Computed values

cubic Cu$_{3}$Au(110) covered by cubic NbC(100)
functional: r2SCAN+rVV10
interfacial work of separation: 2.28 J m-2
shortest film–substrate distance: 1.89 Å
contact potential V$_{c}$: -0.775 eV

molybdenum manganese boride MoMnB2 (Amm2)
functional: r2SCAN
density of states at the Fermi level: 0.22 per eV per atom

ordered Ga$_{0.5}$Al$_{0.5}$N (P3m1, No. 156)
functional: r2SCAN
thermal pressure coefficient along the a axis at 300 K: 2.1 MPa/K
compressive thermal stress along b per unit temperature rise in a fixed cell at 300 K: 2.1 MPa/K
c-axis thermal pressure coefficient at 300 K: 1.9 MPa/K

Sr2TiO3F2 (P4/nmm), Ti vacancy
functional: r2SCAN with HSE06 band edges
number of unpaired electrons (q = +2): 0.00
number of unpaired electrons (q = +1): 1
number of unpaired electrons (q = 0): 0.00
number of unpaired electrons (q = -1): 1
number of unpaired electrons (q = -2): 0.00
number of unpaired electrons (q = -3): 1

ordered Sn$_{0.75}$Ge$_{0.25}$ (P$\bar{4}$m2, No. 115)
functional: r2SCAN
formation enthalpy: 0.04 eV atom⁻¹

ZnSnTeO$_{6}$ (P312, No. 149), temperature: 300
functional: Boltzmann equation in PET-MAD, on a structure that the potential relaxed and DFT didn't
relative coherence contribution to the lattice thermal conductivity at 300 K (BTE, machine-learned potential): 1.54 %
fraction of the scattering of heat-carrying phonons arising from four-phonon (4ph) processes at 300 K in a Boltzmann transport calculation with a machine learning interatomic potential (MLIP): 3.9 %
phonon mean free path at 50% cumulative lattice thermal conductivity at 300 K (BTE, machine-learning potential): 66.1 nm
κ$_{lat}$ (a axis, 300 K, MLIP-BTE): 13.94 W m⁻¹ K⁻¹
BTE-calculated LTC along the b axis at 300 K using a machine-learning force field (MLFF): 13.94 W m⁻¹ K⁻¹
lattice thermal conductivity along [001] at 300 K obtained by solving the BTE with MLIP force constants: 15.43 W m⁻¹ K⁻¹

Sc$_{3}$Ru$_{3}$GeAs$_{2}$ (P$\bar{6}$2m, No. 189)
functional: r2SCAN
unscreened free-electron (Drude) plasma energy: 3.71 eV
smallest eigenvalue of the unscreened plasma frequency tensor: 1.19 eV
lowest volume plasmon energy E$_{p}$: 20.33 eV
opaque-surface solar absorptance α$_{sol}$: 47 %
luminous transmittance T$_{lum}$ for a 10 nm thin film: 25 %
width of the photon-energy range with hyperbolic dispersion: 1.02 eV

rhombohedral Bi$_{2}$Te$_{3}$(0001) covered by body-centered tetragonal In(101)
functional: r2SCAN+rVV10
remark: this method failed a lab check: work of separation
interfacial work of separation: 0.43 J m-2

BaMgPt$_{2}$Ga$_{2}$ (P$\bar{3}$m1, No. 164)
functional: r2SCAN
principal EFG component V$_{zz}$ at the Ba site: -13.2 ×10²¹ V/m²
(V$_{xx}$ − V$_{yy}$)/V$_{zz}$ at the Ba site: 0.00
abs(C$_{Q}$) for Ba: 75.1 MHz
highest ν$_{NQR}$(Ba): 37.5 MHz
principal EFG component V$_{zz}$ at the Mg site: 1.05 ×10²¹ V/m²
(V$_{xx}$ − V$_{yy}$)/V$_{zz}$ at the Mg site: 0.00

a-IGTO (Sn:In:Ga = 47:40:13)
functional: r2SCAN+rVV10
remark: a learned potential made the glass
volumetric mass density: 6.59 g cm⁻³

Ca$_{3}$RhAg$_{2}$ (Cmmm, No. 65)
functional: r2SCAN
average volume of calcium atoms by Bader partitioning: 14.2 Å^3
average volume of rhodium atoms by Bader partitioning: 32.2 Å^3
average volume of silver atoms by Bader partitioning: 31.9 Å^3

C4H12AlN (P21/c)
functional: r2SCAN+rVV10
electron effective mass m*: 2.40 mₑ